Simulation summary

DFT-r2SCAN predicts that Sn(PO4)F (Pnma) has a specific heat at constant volume at 298 K of 0.507 J/g·K.
DFT-r2SCAN gives monoclinic Al2GeO6H2 (C2/c) a specific heat at constant volume at 298 K of 0.734 J/g·K.
DFT-r2SCAN gives orthorhombic VCaLiO4 (Cmcm) a specific heat at constant volume at 298 K of 0.803 J/g·K.
DFT-r2SCAN gives rhombohedral HoLiSe2 (R-3m) a specific heat at constant volume at 298 K of 0.290 J/g·K.
r²SCAN+rVV10 predicts that tetragonal CdHgTe2 (I-42d) has a specific heat at constant volume at 298 K of 0.172 J/g·K.
DFT-r2SCAN predicts that SrZnAs2O7 (P21/c) has a specific heat at constant volume at 298 K of 0.490 J/g·K.
r²SCAN+U predicts that orthorhombic VMnLiO4 (Cmcm) has a specific heat at constant volume at 298 K of 0.737 J/g·K.
DFT-r2SCAN predicts that triclinic MoLi4O5 (P-1) has a specific heat at constant volume at 298 K of 0.906 J/g·K.
DFT-r2SCAN predicts that orthorhombic HfY2O5 (Pnma) has a specific heat at constant volume at 298 K of 0.361 J/g·K.
DFT-r2SCAN gives MgTiF6 (R-3) a specific heat at constant volume at 298 K of 0.861 J/g·K.
DFT-r2SCAN predicts that CaCu2S2 (P-3m1) has a specific heat at constant volume at 298 K of 0.502 J/g·K.
r²SCAN+U gives orthorhombic Fe2Mg3O7 (Cmc2_1) a specific heat at constant volume at 298 K of 0.762 J/g·K.
DFT-r2SCAN gives monoclinic GaBiBaO4 (P2_1/m) a specific heat at constant volume at 298 K of 0.298 J/g·K.
DFT-r2SCAN predicts that Sm2MoO6 (C2/c) has a specific heat at constant volume at 298 K of 0.351 J/g·K.
DFT-r2SCAN predicts that cubic AlPtTa (F-43m) has a specific heat at constant volume at 298 K of 0.170 J/g·K.
r²SCAN+rVV10 gives demicheleite-(Br) (BiSBr) (Pnma) a specific heat at constant volume at 298 K of 0.222 J/g·K.
r²SCAN+rVV10 gives monoclinic Sr4AsPBr2 (P2/m) a specific heat at constant volume at 298 K of 0.313 J/g·K.